Calculated properties

| compound | symmetry | theory | cell volume [Å³] | number of atoms in the cell |
|---|---|---|---|---|
| orthorhombic Cu1 H1 S1 | No. 39 | r2SCAN+D3(BJ) | 179.9 | 12 |